Computed values

r2SCAN meta-GGA gives Ta2Cr3Co (space group R-3m, no. 166) a density of states within about 0.4 eV of the Fermi level of 0.861 states/eV per atom, a spin polarisation near the Fermi level of -3.66 % and a largest spin moment on one atom of 1.437 μB.

r2SCAN+rVV10 gives the neutral V_Br defect (next to 3 Fe) in MnFeBr4 (space group R-3m, no. 166) (24-atom cell) (remark: doubtful: the cell, or its vacuum, may be too small for this result) a density of states within about 0.4 eV of the Fermi level of 0.184 states/eV per atom.

r2SCAN+D4 predicts that La2AsTe (space group Pmmn, no. 59) has a density of states within about 0.4 eV of the Fermi level of 0.427 states/eV per atom.

r2SCAN+SOC predicts that a neutral Ti-on-Sn antisite in MgTi2Sn (space group P4/mmm) (32-atom cell) has a density of states within about 0.4 eV of the Fermi level of 0.991 states/eV per atom.